Simulation summary

Al3BNP3 [Cm] | MACE-MPA-0 (machine-learned potential) | lowest ω_opt(Γ) (< 0 if imaginary): 107.5 cm^-1